DFT results

Mg2La3Ga [Cmmm, #65]; PBEsol; unit-cell volume 338.4 Å³; number of atoms in the cell 12; volume per atom 28.20 Å³
Y3ScIn4 [Im-3m]; PBEsol; unit-cell volume (Z = 2) 393.1 Å³; volume per atom 24.57 Å³
Ba2CrNbO6 [Fm-3m, #225]; HISS (remark: not the ground state); unit-cell volume (40 atoms) 513.8 Å³
Ti8Pb3SiN4 [R-3m, #166]; HISS; unit-cell volume (hexagonal axes, 48 atoms) 686.5 Å³
TaMo5N6 [P-6m2]; PBE; unit-cell volume 123.5 Å³; number of atoms in the cell 12; volume per atom 10.29 Å³
Hg3Zn5S7Se [P3m1, #156]; Stillinger-Weber (force field); unit-cell volume 353.8 Å³; number of atoms in the cell 16
Ti3Fe5RuSi2Ge [Cm]; PBEsol; unit-cell volume 280.1 Å³; number of atoms in the cell 24; volume per atom 11.67 Å³
KNi2As2 [I4/mmm]; r2SCAN; unit-cell volume 201.0 Å³; number of atoms in the cell 10
BeHg3Te4 [I-42m]; PBEsol; unit-cell volume (Z = 2) 493.6 Å³; volume per atom 30.85 Å³
ZnInAlO4 [Imma, #74]; PBE; unit-cell volume (Z = 4) 322.2 Å³
CaMn2N3 [P2/c]; r2SCAN; unit-cell volume 146.5 Å³; number of formula units Z 2
Co2Al5 [P63/mmc, #194]; EAM (force field) (remark: doubtful: it relaxed to a cell whose proportions differ from the given one's by over 8%); unit-cell volume 439.6 Å³; number of atoms in the cell 28; volume per atom 15.70 Å³
Sr2Fe2OS2Cl2 [I4/mmm]; HSE06; unit-cell volume 353.2 Å³; number of formula units Z 2
MnGeTe3 [R-3, #148]; r2SCAN; unit-cell volume (hexagonal axes) 892.2 Å³; number of formula units Z 6; volume per atom 29.74 Å³
InGaSe2 [P63mc, #186]; SevenNet-l3i5+D3(BJ) (machine-learned potential); unit-cell volume 215.8 Å³; number of formula units Z 2
B2 PdAl [Pm-3m]; PBEsol (remark: doubtful: the cell isn't fully relaxed); unit-cell volume 28.27 Å³; number of formula units Z 1
Hf2ZrSnO8 [R3m]; r2SCAN; unit-cell volume (hexagonal axes) 391.1 Å³; number of formula units Z 3
Ba2Li2CoO2Se2 [I4/mmm]; PBEsol; unit-cell volume 326.1 Å³; number of atoms in the cell 18
TiPdSi [P63mc, #186]; PBEsol; unit-cell volume (Z = 2) 89.02 Å³
CsIn(SeO3)2 [R-3m, #166]; r2SCAN; unit-cell volume (hexagonal axes) 548.4 Å³; number of formula units Z 3
α-PdCl2; r2SCAN; unit-cell volume (Z = 2) 146.9 Å³
LiZr3TaN6 [C2, #5]; PBEsol; unit-cell volume (22 atoms) 267.5 Å³
WReO6 [P4/mmm, #123]; PET-OMat-S (machine-learned potential); unit-cell volume 112.1 Å³; number of atoms in the cell 8
HfW2B3 [Cmcm, #63]; r2SCAN; unit-cell volume 263.3 Å³; number of atoms in the cell 24
Mn2MoO4 [C2/m]; r2SCAN+U; unit-cell volume 175.7 Å³; number of formula units Z 2
Li3AlGeSe5 [Pna21, #33]; r2SCAN; unit-cell volume (Z = 4) 945.2 Å³
VOF3 [Pna21, #33]; r2SCAN+rVV10; unit-cell volume (20 atoms) 248.6 Å³
H8NC3Cl [P21/c]; MACE-MPA-0 (machine-learned potential); unit-cell volume 545.5 Å³; number of formula units Z 4; volume per atom 10.49 Å³
Mo2Re [P-3m1, #164]; r2SCAN+rVV10; unit-cell volume (Z = 1) 45.69 Å³
CuGaCl4 [Cmmm, #65]; PBE+D3(BJ); unit-cell volume 249.9 Å³; number of atoms in the cell 12; volume per atom 20.83 Å³
AuWSbO6 [C2, #5]; r2SCAN+U; unit-cell volume 275.4 Å³; number of atoms in the cell 18; volume per atom 15.30 Å³
K2MgNb4O8 [R-3m, #166]; HSE06; unit-cell volume (hexagonal axes) 1099 Å³; number of atoms in the cell 90